Simulation summary

Crystal & Space group & Functional & Result \\
\hline
CsBiBrF$_3$ & C2/m & r2SCAN & unit cell volume 587.3 Å³; number of atoms in the cell 24 \\
MgPtCuGa & F-43m & MACE-MPA-0 (machine-learned potential) & unit cell volume (16 atoms) 237.2 Å³ \\
In$_4$NP$_2$As & R3m & PET-OMat-S (machine-learned potential) & unit cell volume (hexagonal axes, Z = 3) 587.4 Å³; volume per atom 24.48 Å³ \\
ZrRu2N3 & Immm & PBEsol & unit cell volume (12 atoms) 121.9 Å³ \\
Nb31VGe15B & P1 & r2SCAN & unit cell volume (Z = 1) 807.4 Å³ \\
La3Y3In3Mg2Al & Imm2 & MACE-MPA-0 (machine-learned potential) & unit cell volume 681.5 Å³; number of formula units Z 2 \\
Na$_2$CaPbF$_6$ & R3 & r2SCAN & unit cell volume (hexagonal axes) 457.5 Å³; number of atoms in the cell 30 \\
YbFe(OH)2Cl2 & Cm & r2SCAN+U+rVV10 & unit cell volume 228.2 Å³; number of formula units Z 2 \\
SnPtS2Se2 & C2/m & PBE+D3(BJ) & unit cell volume 268.9 Å³; number of formula units Z 2 \\
La$_2$Au$_{17}$ & R-3m & r2SCAN & unit cell volume (hexagonal axes) 1131 Å³; number of atoms in the cell 57 \\
β-MoNi$_4$ & - & PBE & unit cell volume 116.9 Å³; number of formula units Z 2 \\
Sc$_3$Ru$_2$Fe & Cmmm & PET-OMat-S (machine-learned potential) & unit cell volume 197.4 Å³; number of formula units Z 2 \\